Computed values

ordered HfSn₀.₅Ge₀.₅O₄ [I4̄m2, no. 119] by GGA-PBEsol => mean electronic relative permittivity 4.609, long-wavelength refractive index (mean over directions) 2.147, birefringence (extraordinary less ordinary index) 0.172
6H-Ba₃SrTa₂O₉ by r2SCAN+D3(BJ) => mean electronic relative permittivity 3.728, long-wavelength refractive index (mean over directions) 1.931, birefringence (extraordinary less ordinary index) -0.082
ordered Cs₀.₅Rb₀.₅TlHgS₂ [P2, no. 3], (001)-plane biaxial strain: +1%, cell clamped out of plane by GGA-PBEsol => mean electronic relative permittivity 5.199, long-wavelength refractive index (mean over directions) 2.280
InAl2P2As [Imm2] by GGA-PBEsol (remark: doubtful) => mean electronic relative permittivity 9.710, long-wavelength refractive index (mean over directions) 3.116
BeZnSi2P4 [I-4] by AK13 => mean electronic relative permittivity 8.186, long-wavelength refractive index (mean over directions) 2.861
ordered CsK₀.₂₅Rb₀.₇₅Te [P4̄3m, no. 215] by r²SCAN => mean electronic relative permittivity 3.256, long-wavelength refractive index (mean over directions) 1.804, birefringence (extraordinary less ordinary index) 0.000
Ba₂LaTaSe₆ [R3̄, no. 148] by r²SCAN (remark: doubtful) => mean electronic relative permittivity 8.751, long-wavelength refractive index (mean over directions) 2.958
ordered BeZn₀.₅Cd₀.₅Se₂ [I4̄, no. 82] by GGA-PBEsol => mean electronic relative permittivity 6.863, long-wavelength refractive index (mean over directions) 2.620, birefringence (extraordinary less ordinary index) -0.073
BaCu2GeS4 [P3121], at 1 GPa by GGA-PBEsol (remark: doubtful) => mean electronic relative permittivity 8.399, long-wavelength refractive index (mean over directions) 2.898
BaSrTiSnO₆ [F4̄3m, no. 216] by GGA-PBEsol => mean electronic relative permittivity 5.126, long-wavelength refractive index (mean over directions) 2.264, birefringence (extraordinary less ordinary index) 0.000
LaLu₃N₂Se₂F₂ [Cm, no. 8] by GGA-PBEsol => mean electronic relative permittivity 6.300, long-wavelength refractive index (mean over directions) 2.510
SrCa₅Sb₃At₃ [Cm, no. 8], P = 6 GPa by GGA-PBEsol (remark: doubtful) => mean electronic relative permittivity 8.980, long-wavelength refractive index (mean over directions) 2.997